First-principles data

DFT-r2SCAN predicts that ordered Hf$_{1.5}$Zr$_{0.5}$Co in Fmm2 has an average Bader volume per Hf atom of 17.8 Å3, an average Bader volume per Zr atom of 16.7 Å3 and an average Bader volume per Co atom of 19.3 Å3.